First-principles data

SevenNet-l3i5 (machine-learned potential) run on barium tantalum titanium oxide Ba3Ta2TiO9 (P-3m1, no. 164) finished: elastic constant C44 = 79.20 GPa, Poisson's ratio (Hill average) = 0.281, longitudinal speed of sound in a polycrystal = 5.752 km/s, transverse speed of sound in a polycrystal = 3.174 km/s, elastic Debye temperature = 437.9 K
r2SCAN+rVV10 run on Bi2Te2Se (0001) grown on Si3Ge (112) [diamond structure (110)] finished: work of separation = 0.477 J/m², shortest distance across = 2.59 Å, interface dipole = -0.230 eV